- U2POTe2 [I4/mmm]: r2SCAN+rVV10 conventional cell volume (Z = 4) 535.9 Å³, volume per atom 22.33 Å³
- trigonal MnN2Zn [No. 156]: r2SCAN meta-GGA conventional cell volume 39.52 Å³, number of formula units Z 1
- tetragonal Si3Sr2Zn5 [No. 99]: r2SCAN meta-GGA conventional cell volume (Z = 1) 190.8 Å³
- orthorhombic Cu5InZn7 [No. 44]: r2SCAN meta-GGA conventional cell volume (Z = 2) 359.6 Å³
- rhombohedral Cd3HgTe4 [No. 160]: PET-OMat-S (machine-learned potential) conventional cell volume (hexagonal axes) 876.7 Å³, number of formula units Z 3, volume per atom 36.53 Å³
- rhombohedral GeN8Si5 [No. 166]: PET-MAD-S 1.6 (machine-learned potential) conventional cell volume (hexagonal axes) 357.1 Å³, number of atoms in the cell 42, volume per atom 8.504 Å³
- magnetite (Fe3O4): SevenNet-0 (machine-learned potential) conventional cell volume (56 atoms) 627.4 Å³
- cubic AlLaSe3 [No. 221]: GGA-PBEsol conventional cell volume (Z = 1) 116.2 Å³
- TeSe2 [C2/m]: rVV10 conventional cell volume 171.6 Å³, number of atoms in the cell 6
- Nd2BiO2 [I4/mmm]: GGA-PBEsol conventional cell volume 218.3 Å³, number of atoms in the cell 10
- Fe6CoPt2Rh [P4mm]: GGA-PBEsol conventional cell volume 123.2 Å³, number of formula units Z 1
- TlSeS [P21/c]: PET-OMat-S (machine-learned potential) conventional cell volume 368.8 Å³, number of formula units Z 4